First-principles data

* CsNa2As4 [P4/mmm]: DFT-r2SCAN width of the transparency window above the lowest plasmon 0.09 eV, spectral width of the hyperbolic region 3.41 eV, C*ab 1, color coordinate L* 86, a* (+ red, − green) 0.00, CIE b* 0.0